Computed values

| Crystal | Method | Work of separation W_sep [J/m2] | Minimum interfacial distance [Å] | Interface dipole Δ [eV] |
|---|---|---|---|---|
| Ima2 Ca2Al2O5(010) on P42/nmc HfO2(100) | r2SCAN+rVV10 | 2.08 | 1.75 | 0.381 |